Simulation summary

When the junction between GaN and Al0.75In0.25N grown on Mg0.0625Zn0.9375O(0001) is calculated with HSE06 + spin-orbit coupling, the theoretical first layer's gap is 3.029 eV and the theoretical second layer's gap is 3.555 eV.